[PBEsol, on the structure from r²SCAN+U] NbTi2FeO8 (Amm2, no. 38): electronic permittivity in PBEsol = 8.89